DFT results

When CuGaSe2 (chalcopyrite, I-42d) is measured, the band gap is 1.7 eV (direct). When CuAu-ordered copper gallium selenide is calculated with mBEEF, the computed E_g is 0.23 eV.
When BeCuGaS3 (Cm) is calculated with PBEsol+D3(BJ), the heat of formation is -0.82 eV atom⁻¹.
We ran r2SCAN+rVV10 on amorphous As44Te56 (remark: a learned potential made the glass) and found that its dens. is 5.412 g/cc, its elastic modulus is 19.683 GPa, its ⟨CN⟩ is 2.497, its average bond length is 2.649 angstrom and its formation energy per atom is 0.118 eV atom⁻¹.
We ran r2SCAN+SOC on the (110) surface of La3Pd (Cmcm) (11.0 Å film) and found that its γ_surf is 0.93 J/m2.
We ran DFT (r2SCAN) on Zr2Zn2C (R-3m, rhombohedral) and found that its Zr 4d PDOS at E_F (states/eV/Zr atom) is 0.46, its Zn 3d PDOS at E_F (states/eV/Zn atom) is 0.004 and its C 2p PDOS at E_F (states/eV/C atom) is 0.084.
When Tm3Ni6Ga2 (Im-3m) is calculated with DFT (r2SCAN), the shear modulus is 63.0 GPa, the Young's modulus E is 161 GPa, the Poisson's ratio (μ) is 0.27, the crystallographic density D_x is 9.91 g/cc, the bulk modulus (K) is 118 GPa and the A_U is 0.34.
When ferroelectric LiTaO3 (R3c) is calculated with DFT (r2SCAN), the computed band gap of the nonpolar reference structure is 3.78 eV.
We ran MACE-MPA-0 (machine-learned potential) on WMoPtAl9 (P312, trigonal) and found that its C44 is 75.33 GPa, its Hill-averaged Poisson ratio is 0.301, its longitudinal sound speed in the polycrystalline material is 6.112 km s⁻¹, its transverse sound velocity v_t of the polycrystalline aggregate is 3.259 km s⁻¹ and its θ_D^el is 438.3 K.
We ran DFT (r2SCAN) on ZnBeO2 (I-42d, tetragonal) (600 K) and found that its phonon thermal conductivity along the a axis is 12 W/m·K, its κ_L along b is 12 W/m·K and its c-axis lattice thermal conductivity is 9.8 W/m·K.
We ran r2SCAN + SOC on Au3NbTe2Se2 (Cmm2, orthorhombic) (remark: The undoped crystal's own electrons and holes change the coefficient by 10 μV/K or more up to 10¹⁸ per cm³ at 900 K, and the second set's often at heavier doping and lower temperature too. Those values hang on the gap, and on giving electrons and holes the same relaxation time. r2SCAN usually makes a gap too narrow. HSE06 gives these bands a gap of 1.46 eV) and found that its undoped a-axis Seebeck coefficient at 600 K is 516 μV/K, its undoped a-axis Seebeck coefficient at 900 K is 429 μV/K, its thermopower S (undoped, b direction, 600 K) is 534 μV/K, its thermopower S (undoped, b direction, 900 K) is 468 μV/K, its S_c (undoped, 600 K) is 303 μV/K and its S_c (undoped, 900 K) is 318 μV/K.
When a C-on-O substitution in SrWO4 (strontium tungstate) (P4/nbm, tetragonal) is calculated with r2SCAN with HSE06 band edges, the zero-phonon energy for electron capture at a centre of charge +1 is 2.77 eV, the reorganization energy for electron capture by the q = +1 defect is 1.01 eV, the mean phonon energy E_ph for capture of an electron by the +1 charge state is 76 meV, the lower bound on the HR factor for electron capture at charge +1 is 13.3, the classical barrier for nonradiative electron capture in the +1 charge state is 0.76 eV and the peak emission energy E_em for electron capture at charge +1 (if radiative) is 1.75 eV.
We ran PET-OMAD-S+D3(BJ) (machine-learned potential) on Sr2Ca4SeTe5 (C2/m) and found that its atomic volume is 30.1 Å³/atom.
When Y2AgZn2 (C2/m, monoclinic) is calculated with DFT (r2SCAN), the real relative permittivity (n² − k²) at 633 nm is -9.0 and the imaginary part of the relative permittivity at 633 nm is 12.
We ran DFT (r2SCAN) on the (101) surface of RbAu3In4 (P4/mmm) and found that its work function is 3.16 eV.
When Ag2BiCuF8 (P-1, triclinic) is calculated with r2SCAN+U, the electric field gradient V_zz at Ag is 9.53 ×10²¹ V/m², the asymmetry parameter of the electric field gradient at Ag is 0.30, the electric field gradient V_zz at Bi is 18.3 ×10²¹ V/m², the asymmetry parameter of the electric field gradient at Bi is 0.83, the modulus of the bismuth nuclear quadrupole coupling e²Qq/h is 187 MHz and the highest Bi NQR frequency is 29.3 MHz.
When GaPSe4 (I-4, tetragonal) is calculated with r2SCAN+rVV10, the phonon cut-off frequency ν_max is 456 cm^-1, the highest Γ-point LO phonon wavenumber is 440 cm^-1, the average phonon frequency is 185 cm^-1, the T_D derived from the average phonon frequency is 355 K, the largest phonon DOS gap is 130 cm^-1 and the zero-point vibrational energy is 34.4 meV per atom.